Compound & Space group & Method & net magnetization [μB per atom] \\
\hline
Ru2TlO8 & C2/m, monoclinic & DFT (r2SCAN) & 0.09 \\